Task: estimate the DFT (PBEsol) result for a film, in (110) orientation, of Co2Pt2NiAl (about 8 Å thick).
Answer: near-Fermi-level density of states (DOS, window half-width ≈ 0.2 eV) 1.184 states/eV per atom, electron spin polarization in an energy window around E_F -46.60 % and maximum atom-resolved spin moment 2.039 Bohr magnetons

Task: estimate the DFT (PBEsol) result for tetragonal Li2MgCdSb2 in P-4m2.
Answer: ρ 4.521 g/cm3, mean nearest-neighbour distance 2.861 angstrom, lattice parameter along the a axis 4.683 angstrom, c 6.601 angstrom and average distance from the Sb site to its 8 nearest neighbors 2.865 angstrom

Q: What does Boltzmann equation in r2SCAN+U give for orthorhombic MgV3O7 in Pnma?
A: The off-diagonal share of the phonon thermal conductivity at 300 K in an r2SCAN+U BTE calculation is 28.85 % and the r2SCAN+U BTE mode-averaged phonon linewidth normalized by frequency at 300 K is 4.32 %.

Task: estimate the r2SCAN shifted to the HSE06 gap + spin-orbit coupling result for rhombohedral TlPt2S3 in R-3m.
Answer: calculated offset of the absorption onset above the band gap 0.18 eV, threshold energy for direct absorption of 10 per micrometer 1.79 eV, α_dir(589 nm) 37 per μm and η_max of an ideal 0.5 μm thick solar cell (direct transitions only) 29.6 %